Crystal & Symmetry & Theory & Result \\
\hline
Ba2VCrO5 & Cc & PBE+U & unit cell volume 555.1 Å³; number of formula units Z 4 \\
MnBiAsO5 & P-1, #2 & SevenNet-l3i5 (machine-learned potential) & unit cell volume (Z = 2) 234.2 Å³ \\
Ti6ZnSi & P-6m2, #187 & PET-OMat-S (machine-learned potential) & unit cell volume (Z = 1) 127.5 Å³ \\
Sn2HfTiO6 & Amm2 & PET-MAD-S 1.6 (machine-learned potential) & unit cell volume (20 atoms) 272.5 Å³ \\
Sr4CoTiO8 & Cmmm & r2SCAN+U & unit cell volume 365.1 Å³; number of formula units Z 2 \\
HfTiO4 & C2/m, #12 & GGA-PBE & unit cell volume 322.4 Å³; number of atoms in the cell 24; volume per atom 13.43 Å³ \\
Na4Li(SO4)2F & I-4, #82 & HSE & unit cell volume 407.4 Å³; number of atoms in the cell 32; volume per atom 12.73 Å³ \\
BaMgPb11 & C2/m, #12 & r2SCAN+rVV10 & unit cell volume 822.6 Å³; number of atoms in the cell 26 \\